First-principles data

formula, symmetry, case, method, result
Al4PAs3, P-4m2, -, DFT (PBEsol), lowest optical phonon at the zone centre (negative if imaginary) 81.26 cm⁻¹; mean electronic relative permittivity 9.227; mean linear thermal expansion coefficient at 300 K 3.740 10⁻⁶/K; mean Grüneisen parameter at 300 K 0.524; heat capacity at constant pressure at 300 K 174.24 J/(mol K); entropy at 298.15 K 208.32 J/(mol K)
VPSe, Immm, "biaxial ε∥ = +1.5%, (001) plane", PBEsol+DMFT, electronic heat capacity coefficient γ 13.833 mJ/(mol K²)